Q: What does HSE06 + SOC give for the InGaSb (In content 50%)–In$_{0.375}$Al$_{0.625}$As$_{0.375}$Sb$_{0.625}$ heterointerface, (001) orientation, at the in-plane lattice constant of GaSb?
A: The conduction band offset (In$_{0.375}$Al$_{0.625}$As$_{0.375}$Sb$_{0.625}$ relative to In$_{0.5}$Ga$_{0.5}$Sb) is 0.280 eV, the valence band offset (In$_{0.5}$Ga$_{0.5}$Sb relative to In$_{0.375}$Al$_{0.625}$As$_{0.375}$Sb$_{0.625}$) is 0.585 eV, the calculated band gap of In$_{0.5}$Ga$_{0.5}$Sb is 0.328 eV and the calculated band gap of In$_{0.375}$Al$_{0.625}$As$_{0.375}$Sb$_{0.625}$ is 1.19 eV.

Q: What does HSE06 + SOC give for the AlAsSb (Sb content 37.5%)–InAlAs (In content 87.5%) heterointerface, (001) orientation, at the in-plane lattice constant of InP?
A: The conduction band offset (In$_{0.875}$Al$_{0.125}$As relative to AlAs$_{0.625}$Sb$_{0.375}$) is -0.817 eV, the valence band offset (AlAs$_{0.625}$Sb$_{0.375}$ relative to In$_{0.875}$Al$_{0.125}$As) is -0.106 eV, the calculated band gap of AlAs$_{0.625}$Sb$_{0.375}$ is 1.523 eV and the calculated band gap of In$_{0.875}$Al$_{0.125}$As is 0.600 eV.

Task: estimate the HSE06 + SOC result for the InGaN (In content 31.25%)–In$_{0.0625}$Al$_{0.875}$Ga$_{0.0625}$N heterointerface, (0001) orientation, at the in-plane lattice constant of ZnO.
Answer: conduction band offset (In$_{0.0625}$Al$_{0.875}$Ga$_{0.0625}$N relative to In$_{0.3125}$Ga$_{0.6875}$N) 1.66 eV, calculated band gap of In$_{0.3125}$Ga$_{0.6875}$N 1.98 eV and calculated band gap of In$_{0.0625}$Al$_{0.875}$Ga$_{0.0625}$N 4.35 eV

Q: What does HSE06 + SOC give for In0.125Al0.875As0.8125Sb0.1875/InP on InP(001)?
A: The conduction band offset (InP relative to In$_{0.125}$Al$_{0.875}$As$_{0.8125}$Sb$_{0.1875}$) is -0.514 eV, the valence band offset (In$_{0.125}$Al$_{0.875}$As$_{0.8125}$Sb$_{0.1875}$ relative to InP) is 0.271 eV, the calculated band gap of In$_{0.125}$Al$_{0.875}$As$_{0.8125}$Sb$_{0.1875}$ is 1.628 eV and the calculated band gap of InP is 1.384 eV.